First-principles data

Pb2SSeSn2Te2 in Pm, no. 6 was studied in PBEsol, where its volume of the unit cell equals 231.9 Å³ and its number of atoms in the cell equals 8.

CNNaO in R3m, no. 160 was studied in PBEsol, where its unit cell volume (hexagonal axes, 12 atoms) equals 170.2 Å³.

Within r2SCAN, trigonal AgC2N3 (remark: doubtful: two programs disagree under PBEsol) is found to have a unit cell volume of 257.5 Å³ and a number of formula units Z of 3.

Within PBE, wurtz-stannite CdLi2S4Sn is found to have a unit cell volume (16 atoms) of 373.8 Å³.

Within r2SCAN+rVV10, C15H14N2 in Fdd2, no. 43 is found to have a cell volume (Z = 8) of 2192 Å³.

Within r2SCAN+U, O25TiV9 in P1, no. 1 is found to have a unit-cell volume (Z = 2) of 911.4 Å³ and a volume per atom of 13.02 Å³.

Ge3SSeTe in Cm was studied in r2SCAN, where its volume of the unit cell (12 atoms) equals 294.6 Å³.

Within SevenNet-0 (machine-learned potential), Al4As4In3Sb3 in R3m, no. 160 is found to have a cell volume V (hexagonal axes) of 1213 Å³ and a number of formula units Z of 3.